First-principles data

Calculations on Cl on the O site (Cl_O) in C14H11LiO4 in P-1 (2i site, fractional coordinates 0.34, 0.28, 0.1, in equilibrium with the competing phases the host would decompose into) with r2SCAN+rVV10 with HSE06 band edges yield a formation energy with Fermi level at valence band top (charge 0) of 2.68 eV and a formation energy with Fermi level at valence band top (charge -1) of 7.01 eV.
Calculations on the S self-interstitial (S_i) in spinel Y2MgS4 (in the growth limit that most favours this defect) with r2SCAN with HSE06 band edges yield a formation energy with Fermi level at valence band top (charge +2) of 0.09 eV, a formation energy with Fermi level at valence band top (charge +1) of 0.45 eV, a formation energy with Fermi level at valence band top (charge 0) of 1.18 eV and a formation energy with Fermi level at valence band top (charge -2) of 6.67 eV.
Calculations on the Sr self-interstitial (Sr_i) in Sr7GeN6 in Pbcn (equilibrated with the crystal's decomposition phases) with r2SCAN with HSE06 band edges (remark: further charges may be stable) yield a formation energy with Fermi level at valence band top (charge +2) of -0.37 eV, a formation energy with Fermi level at valence band top (charge +1) of 1.73 eV and a formation energy with Fermi level at valence band top (charge 0) of 3.88 eV.
With r2SCAN+rVV10 with HSE06 band edges, we obtain for N vacancy in C9H5CrNO4 in P21/c (in equilibrium with the phases into which the crystal would decompose) a formation energy with Fermi level at valence band top (charge +1) of 2.27 eV, a formation energy with Fermi level at valence band top (charge 0) of 2.19 eV and a formation energy with Fermi level at valence band top (charge -1) of 3.75 eV.
Calculations on an O vacancy (V_O) in BaAg2O2 in I41/amd (equilibrated with the crystal's decomposition phases) with r2SCAN with HSE06 band edges yield a formation energy with Fermi level at valence band top (charge +2) of 0.57 eV, a formation energy with Fermi level at valence band top (charge +1) of 1.15 eV, a formation energy with Fermi level at valence band top (charge 0) of 2.31 eV, a formation energy with Fermi level at valence band top (charge -1) of 5.40 eV, a formation energy with Fermi level at valence band top (charge -2) of 8.24 eV and a formation energy with Fermi level at valence band top (charge -3) of 11.34 eV.
With r2SCAN+rVV10 with HSE06 band edges, we obtain for F on the Te site (F_Te) in GaTeCl in Pnnm (in the growth limit that most favours this defect) (remark: further charges may be stable) a formation energy with Fermi level at valence band top (charge +1) of 0.65 eV, a formation energy with Fermi level at valence band top (charge 0) of 2.04 eV and a formation energy with Fermi level at valence band top (charge -1) of 3.26 eV.
With r2SCAN with HSE06 band edges, we obtain for the Mg self-interstitial (Mg_i) in Mg2ZnN2 in I4/mmm (equilibrated with the crystal's decomposition phases) (remark: further charges may be stable) a formation energy with Fermi level at valence band top (charge +2) of 2.26 eV, a formation energy with Fermi level at valence band top (charge +1) of 3.44 eV and a formation energy with Fermi level at valence band top (charge 0) of 4.74 eV.
With r2SCAN with HSE06 band edges, we obtain for Be on the Mg site (Be_Mg) in MgBeS2 in I-42d (in the growth limit that most favours this defect) a formation energy with Fermi level at valence band top (charge +2) of 0.06 eV, a formation energy with Fermi level at valence band top (charge +1) of 0.07 eV, a formation energy with Fermi level at valence band top (charge 0) of 0.30 eV and a formation energy with Fermi level at valence band top (charge -2) of 9.30 eV.
With r2SCAN with HSE06 band edges, we obtain for the Ge self-interstitial (Ge_i) in γ-germanium nitride in Fd-3m (equilibrated with the crystal's decomposition phases) (remark: further charges may be stable) a formation energy with Fermi level at valence band top (charge +2) of 3.64 eV, a formation energy with Fermi level at valence band top (charge +1) of 6.77 eV and a formation energy with Fermi level at valence band top (charge 0) of 8.99 eV.
With r2SCAN with HSE06 band edges, we obtain for O on the As site (O_As) in BeZnGe2As4 in I-42m (in the growth limit that most favours this defect) (remark: further charges may be stable) a formation energy with Fermi level at valence band top (charge 0) of 4.01 eV and a formation energy with Fermi level at valence band top (charge -1) of 4.22 eV.
With r2SCAN with HSE06 band edges, we obtain for F vacancy in KBOF2 in P21/c (site 4e at 0.49 0.65 0.07, in the growth that favours it most) (remark: further charges may be stable) a formation energy with Fermi level at valence band top (charge +1) of -3.94 eV, a formation energy with Fermi level at valence band top (charge 0) of 1.94 eV and a formation energy with Fermi level at valence band top (charge -1) of 9.01 eV.
With r2SCAN with HSE06 band edges, we obtain for Zn on As's site in Zn3(AsO4)2 in P21/c (in the growth that favours it most) a formation energy with Fermi level at valence band top (charge +2) of 2.62 eV, a formation energy with Fermi level at valence band top (charge 0) of 5.65 eV, a formation energy with Fermi level at valence band top (charge -1) of 7.83 eV, a formation energy with Fermi level at valence band top (charge -2) of 10.41 eV and a formation energy with Fermi level at valence band top (charge -3) of 13.68 eV.
Calculations on C on O's site in KNa2P3O9 in P-1 (site 2i at 0.15 0.87 0.35, in the growth that favours it most) with r2SCAN with HSE06 band edges yield a formation energy with Fermi level at valence band top (charge +2) of 0.01 eV, a formation energy with Fermi level at valence band top (charge +1) of 1.12 eV, a formation energy with Fermi level at valence band top (charge -1) of 7.36 eV and a formation energy with Fermi level at valence band top (charge -2) of 12.70 eV.
With r2SCAN with HSE06 band edges, we obtain for the Rh self-interstitial (Rh_i) in rhodium trifluoride in R-3c (in the growth limit that most favours this defect) a formation energy with Fermi level at valence band top (charge +1) of 2.47 eV, a formation energy with Fermi level at valence band top (charge 0) of 4.22 eV and a formation energy with Fermi level at valence band top (charge -1) of 7.41 eV.
With r2SCAN+rVV10 with HSE06 band edges, we obtain for N on the Te site (N_Te) in MgCd2ZnTe4 in I-4 (in the growth limit that most favours this defect) a formation energy with Fermi level at valence band top (charge +1) of 3.25 eV, a formation energy with Fermi level at valence band top (charge 0) of 3.13 eV and a formation energy with Fermi level at valence band top (charge -1) of 3.23 eV.
Calculations on Al on the Ge site (Al_Ge) in alpha-PbO2-type germanium dioxide in Pbcn (in the growth limit that most favours this defect) with r2SCAN with HSE06 band edges (remark: further charges may be stable) yield a formation energy with Fermi level at valence band top (charge +1) of 2.29 eV, a formation energy with Fermi level at valence band top (charge 0) of 1.47 eV and a formation energy with Fermi level at valence band top (charge -1) of 2.71 eV.